First-principles data

| Crystal | Symmetry | System | Method | Remark | Result |
|---|---|---|---|---|---|
| BaPt₃Ag₂ | P6/mmm, No. 191 | - | r²SCAN | - | n(Ba 5p) per atom summed over filled states 6.0; barycentre of the filled part of the Ba 5p band referenced to the Fermi energy -13.23 eV; n(Pt 5d) per atom summed over filled states 9.2; barycentre of the filled part of the Pt 5d band referenced to the Fermi energy -2.52 eV; n(Ag 4d) per atom summed over filled states 9.8; barycentre of the filled part of the Ag 4d band referenced to the Fermi energy -4.74 eV |
| LiTa3O8 | C2/c | - | r²SCAN | - | CBM shift per unit temperature at room temperature excluding lattice expansion -0.12 meV/K; ZPR_c at fixed lattice constants -216 meV; CBM renormalization at room temperature without thermal expansion -231 meV |
| CaAg₈Bi₃ | P3m1, No. 156 | - | r²SCAN | - | ΔH_f -0.07 eV/atom |
| Nb2Pd3Se8 | Pbam | W on Nb's site | r2SCAN with HSE06 band edges | further charges may be stable | no. of unpaired electrons for defect charge +1 0.00; no. of unpaired electrons for defect charge 0 1 |
| Mg2CdTi3Ru3Ir3 | Imm2 | - | PBEsol | - | volume per atom 14.6 Å^3/atom |
| C₇H₄N₃OTl | P1̄, No. 2 | negative charge carriers (e⁻) | r2SCAN + spin-orbit coupling | - | maximum PF/τ at room temperature 4.9 ×10¹⁰ W/(m K² s); maximum PF/τ at 600 K 7.0 ×10¹⁰ W/(m K² s); maximum PF/τ at 900 K 7.4 ×10¹⁰ W/(m K² s) |
| Ga3GeCN3 | Pmn21 | - | evGW0 from r2SCAN | - | evGW0 direct band gap 3.44 eV |
| CaLa2Ag | Immm | - | r²SCAN | - | Bader partial charge averaged over Ca sites 1.28 e; Bader partial charge averaged over La sites 0.13 e; Bader partial charge averaged over Ag sites -1.54 e |
| O | Cmcm, No. 63 | initialized in the P1̄ phase | LDA | - | calculated energy gap 1.04 eV |
| YGe3 | Cmcm | +0.8% biaxial strain in the (010) plane | MACE-MPA-0 (machine-learned potential) | - | ΔE vs. the undeformed cell 1.221 meV atom⁻¹; mean in-plane stress σ_∥ (positive = tensile) 1.144 GPa |
| orthorhombic CaGeO₃ perovskite | - | (120) slab, terminated by O over O and Ca₂Ge₂O₂ | r²SCAN | - | occupied surface-state energy relative to the VBM 0.36 eV; tensile surface stress τ averaged over in-plane directions 0.4 N/m |
| Cu₃Ti(PO₄)₄ | Pm, No. 6 | - | r²SCAN | - | B/G 1.61; longitudinal wave velocity 4.86 km s⁻¹; S-wave velocity V_S 2.84 km s⁻¹; average sound velocity 3.15 km s⁻¹; Debye temperature (Θ_D) 406 K; κ_ph,min 1.1 W m-1 K-1 |
| Cd4ZnTe5 | R3m | electrons | r2SCAN + spin-orbit coupling | - | thermopower S with 1e+18 carriers/cm³ at room temperature -204 μV/K; thermopower S with 1e+19 carriers/cm³ at room temperature -68 μV/K; thermopower S with 1e+20 carriers/cm³ at room temperature -19 μV/K |
| Ba₂MnS₃ | Cmcm, No. 63 | - | r2SCAN+rVV10 | - | energy above hull (E_hull) 92 meV atom⁻¹; E_coh 4.81 eV/atom; volumetric mass density 4.04 g/cm3 |
| W2Mo13 | P-1 | - | r²SCAN | - | volume per atom 15.7 Å^3/atom |
| FeGeOSe | P2₁2₁2₁, No. 19 | - | r²SCAN | - | energy separation to the next valence band of the same spin 0.12 eV |
| Mg6Bi2AsN | Fm-3m | holes | HSE06 + spin-orbit coupling | - | maximum PF/τ at room temperature with a Seebeck coefficient of at least 100 μV/K in magnitude 4.7 ×10¹⁰ W/(m K² s); maximum PF/τ at 600 K with a Seebeck coefficient of at least 100 μV/K in magnitude 26 ×10¹⁰ W/(m K² s) |
| Rb₂S₂ | P6̄2m, No. 189 | sulfur vacancy, Wyck. 2e, frac. coords 0 0 0.32, defect's lowest-energy growth limit | r2SCAN+rVV10 with HSE06 band edges | - | ΔH_f (E_F = E_VBM + E_g/2) 0.13 eV |
| BaZnSnS₄ | Fdd2, No. 43 | tin-on-zinc antisite defect, Wyck. 16b, frac. coords. 0.11 0.12 0.75 | DD-RSH-CAM | further charges may be stable | trap level E_t − E_v (2+/+) 2.10 eV; trap depth E_c − E_t (2+/+) 2.07 eV; trap level E_t − E_v (+/0) 2.10 eV; trap depth E_c − E_t (+/0) 2.07 eV |
| CaY₂SnO₆ | R3, No. 146 | ε_biax = +3% in the (101̄0) plane | r²SCAN | without LO-TO splitting | highest-frequency Γ mode without LO–TO splitting 578 cm⁻¹ |
| KBiP₂S₇ | P2₁/c, No. 14 | (100) slab, terminated by KS₂ over S, from the bulk band edges | r2SCAN+rVV10 | - | surface electron affinity χ 3.09 eV |
| TaMnRu2 | Fm-3m | - | r²SCAN | - | unscreened Drude plasma energy 3.93 eV; position of the lowest plasmon resonance 10.57 eV; absorptance averaged over the solar spectrum in the opaque limit 43 %; fraction of daylight transmitted by a 10-nm-thick film 14 %; average imaginary part of the interband relative permittivity (800–2500 nm) 28 |
| Ba₂Ag₅LaSe₅S | Cm, No. 8 | - | SevenNet-0 (machine-learned potential) | - | softest optical mode frequency at q = 0 (negative if unstable) 25.55 cm⁻¹ |
| Y3HfCo8 | R3m | - | r²SCAN | - | unscreened plasma frequency 2.72 eV; r.m.s. Fermi speed 2.40 ×10⁵ m/s; ρλ 18.8 ×10⁻¹⁶ Ω m²; minimum plasma energy ħω_p 2.59 eV; highest plasma frequency ω_p in any direction 2.78 eV; ρ_0λ along the best axis 17.9 ×10⁻¹⁶ Ω m² |